First-principles data

Within r2SCAN+D3(BJ)-ATM, intermetallic Pt2CuAl in Cmmm is found to have a volume of the conventional unit cell of 109.7 Å³ and a number of atoms in the cell of 8.

Ag6Cu in Fmmm was studied in EAM (force field), where its unit cell volume equals 461.7 Å³ and its number of formula units Z equals 4.

Ir2TaO6 (iridium tantalum oxide) in P42/mnm was studied in DFT (r2SCAN), where its unit cell volume (Z = 2) equals 200.2 Å³ and its volume per atom equals 11.12 Å³.

Within hybrid DFT (HSE06), rock-salt MgS is found to have a volume of the unit cell of 140.1 Å³ and a number of atoms in the cell of 8.